DFT results

Crystal; Space group; Method; N(E) within ~0.2 eV of EF [states/eV per atom]
La3Te4; R-3m, No. 166; optPBE-vdW; 0.418